Calculated properties

formula  functional  remark  harmonic heat capacity at 500 K [kJ/(kg K)]  harmonic heat capacity at 600 K [kJ/(kg K)]
(Ga2O3)0.409(In2O3)0.409(ZnO)0.182 glass  r2SCAN+rVV10  a learned potential made the glass  0.488  0.503